DFT results

ZnLaRu2Ge2 (P4mm) by DFT-PBEsol → ΔEf -0.42 eV atom⁻¹
orthorhombic Cs2HgBr (Cmcm) by DFT (r2SCAN) → ΔEf -1.16 eV atom⁻¹
tetragonal CaSc4Pd5 (P4/mmm) by PET-MAD-S 1.6 (machine-learned potential) → ΔEf -0.89 eV atom⁻¹
rhombohedral Bi3InS6 (R3m) by MACE-MPA-0+D3(BJ) (machine-learned potential) → ΔEf -0.53 eV atom⁻¹